{"formula": "cubic Rb2PbBr6", "sg": "Fm-3m, No. 225", "xc": "r²SCAN+rVV10", "unit-cell volume (36 atoms) [Å³]": 1225}
{"formula": "orthorhombic Ti2MoAl5", "sg": "Pmmm, No. 47", "xc": "MACE-MPA-0 (machine-learned potential)", "unit-cell volume [Å³]": 124.5, "number of formula units Z": 1}
{"formula": "ReCo3", "sg": "P63/mmc", "xc": "DFT (PBEsol)", "unit-cell volume (Z = 2) [Å³]": 87.52}
{"formula": "cubic CuCo2S4", "sg": "Fd-3m, No. 227", "xc": "r2SCAN meta-GGA", "unit-cell volume (56 atoms) [Å³]": 837.8}
{"formula": "trigonal Zn4S2SeTe", "sg": "P3m1, No. 156", "xc": "DFT (PBEsol)", "unit-cell volume [Å³]": 353.6, "number of formula units Z": 2, "volume per atom [Å³]": 22.10}
{"formula": "Os2HfAl", "sg": "Fm-3m", "xc": "r2SCAN meta-GGA", "unit-cell volume [Å³]": 246.2, "number of formula units Z": 4}
{"formula": "Ag2SiSe3", "sg": "Cmc21", "xc": "SevenNet-l3i5 (machine-learned potential)", "unit-cell volume [Å³]": 610.6, "number of atoms in the cell": 24, "volume per atom [Å³]": 25.44}
{"formula": "4H-Cu", "sg": "P63/mmc", "xc": "EAM (force field)", "unit-cell volume [Å³]": 47.18, "number of atoms in the cell": 4, "volume per atom [Å³]": 11.79}
{"formula": "tetragonal Ag4Pt4Bi", "sg": "I4/mmm, No. 139", "xc": "DFT (PBEsol)", "unit-cell volume [Å³]": 302.0, "number of formula units Z": 2, "volume per atom [Å³]": 16.78}
{"formula": "Y6AlGaN2", "sg": "Fm-3m", "xc": "DFT-LDA", "unit-cell volume [Å³]": 813.3, "number of formula units Z": 4}
{"formula": "MnCoB2", "sg": "Pmn21", "xc": "DFT (PBE)", "unit-cell volume (8 atoms) [Å³]": 64.33, "volume per atom [Å³]": 8.042}
{"formula": "rhombohedral KNbO3", "xc": "MACE-MPA-0 (machine-learned potential)", "unit-cell volume (hexagonal axes) [Å³]": 205.9, "number of formula units Z": 3, "volume per atom [Å³]": 13.72}
{"formula": "orthorhombic HoCuO3", "sg": "Pnma, No. 62", "xc": "r²SCAN+U", "unit-cell volume [Å³]": 222.0, "number of atoms in the cell": 20}
{"formula": "monoclinic Cd3Al2SiO8", "sg": "Cm, No. 8", "xc": "DFT (PBE)", "unit-cell volume (Z = 2) [Å³]": 327.2}
{"formula": "Ti3Sn", "sg": "Cmcm", "xc": "r²SCAN+SOC", "unit-cell volume [Å³]": 284.8, "number of formula units Z": 4}
{"formula": "hexagonal HfZrN2", "sg": "P-6m2, No. 187", "xc": "PET-MAD-S 1.6 (machine-learned potential)", "unit-cell volume [Å³]": 47.08, "number of formula units Z": 1, "volume per atom [Å³]": 11.77}